crystal; symmetry; theory; remark; result
copper zinc silicon selenide; Pmn2_1; an optimally tuned hybrid (PBE-based, with a spin-orbit correction); -; calculated difference between the minimum direct gap and the fundamental gap with the optimally tuned hybrid functional 0.00 eV
ScHfTaO6; P42nm; r²SCAN; -; "unit-cell parameter a 4.789 angstrom; c lattice constant 9.481 angstrom; mass density 7.643 g cm⁻³; mean nearest-neighbour distance 2.013 angstrom"
LaYPd2In4; Amm2; r²SCAN; -; volume 22.9 Å^3/atom
Au5Mg; C2/m; r²SCAN; -; PDOS(EF) of gold 5d orbitals per eV per atom of Au 0.079
amorphous Si74B14Al12 oxide; -; r2SCAN+rVV10; "a learned potential made the glass; this method failed its lab check; its conductivities tend to be low"; "Allen–Feldman thermal conductivity κAF at T = 100 K 0.437 W/m·K; Allen–Feldman thermal conductivity κAF at T = 150 K 0.609 W/m·K; Allen–Feldman thermal conductivity κAF at T = 200 K 0.729 W/m·K; Allen–Feldman thermal conductivity κAF at T = 250 K 0.817 W/m·K; Allen–Feldman thermal conductivity κAF at T = 400 K 0.974 W/m·K; Allen–Feldman thermal conductivity κAF at T = 500 K 1.03 W/m·K"
Pd7Ni3; C2/m; r²SCAN; -; volume 13.9 Å^3/atom
Li2Cs3F6; I4/mmm; r²SCAN; -; density of electronic states at εF 0.40 per eV per atom
Pd5Sc6; Cmmm; r²SCAN; -; "free-carrier plasma frequency 4.17 eV; RMS Fermi velocity 4.76 ×10⁵ m/s; product of electrical resistivity ρ and carrier mean free path λ 14.3 ×10⁻¹⁶ Ω m²; plasma frequency along the direction where it is lowest 3.78 eV; Drude plasma energy (maximum over directions) 4.56 eV; ρλ product along the best axis 12.0 ×10⁻¹⁶ Ω m²"